TaGe2 (Pnma)
functional: DFT-LDA
net magnetic moment per formula unit: 0.00 μB

Li15Nb16O48 (R3, rhombohedral)
functional: r2SCAN meta-GGA
net magnetic moment per formula unit: 1.00 μB

CrBe15Si16As32 (I-4, tetragonal)
functional: r2SCAN meta-GGA
net magnetic moment per formula unit: 4.00 μB

LiRh6In5 (C2/m, monoclinic)
functional: GGA-PBEsol
net magnetic moment per formula unit: 0.00 μB

FeCoNi2 (Pmm2, orthorhombic)
functional: GGA-PBEsol
remark: another spin order may be lower
net magnetic moment per formula unit: 5.49 μB

CoMn (Pm-3m)
functional: r2SCAN+SOC
net magnetic moment per formula unit: 4.06 μB

LiNi6Si4 (P-6m2, hexagonal)
functional: r2SCAN meta-GGA
net magnetic moment per formula unit: 0.00 μB

FeScO3 (Pnma, orthorhombic)
functional: r2SCAN+rVV10
net magnetic moment per formula unit: 0.00 μB

LaCu3O4 (Pm-3n, cubic)
functional: GGA-PBE
net magnetic moment per formula unit: 0.00 μB

Ho13Cr5Sb6O42 (C2/m)
functional: r2SCAN+U
remark: 4f moments left out; the magnetic order is undecided
net magnetic moment per formula unit: 15.00 μB

Ba4CaPdSi8B4O28 (Fmm2)
functional: PBE0
net magnetic moment per formula unit: 0.00 μB

Ir4Mn3Al (Im-3m)
functional: r2SCAN meta-GGA
remark: another spin order may be lower
net magnetic moment per formula unit: 12.00 μB

NaFeSe2 (Fddd)
functional: r2SCAN meta-GGA
net magnetic moment per formula unit: 0.00 μB

CuCd3 (P63/mmc)
functional: r2SCAN+rVV10
net magnetic moment per formula unit: 0.00 μB

Tl3VO4 (Pmn21, orthorhombic)
functional: r2SCAN meta-GGA
net magnetic moment per formula unit: 0.00 μB

Ca3Fe2O5Br2 (I4/mmm)
functional: rev-vdW-DF2
remark: other calculations of this phase find no net moment
net magnetic moment per formula unit: 6.38 μB